First-principles data

Ca2NiWO6 (P21/c) (at 300 K) was studied in r2SCAN+U, where its upper cut-off frequency enclosing 50% of the integrated spectral thermal conductivity κ(ω) equals 70 cm⁻¹ and its upper cut-off frequency enclosing 90% of the integrated spectral thermal conductivity κ(ω) equals 202 cm⁻¹.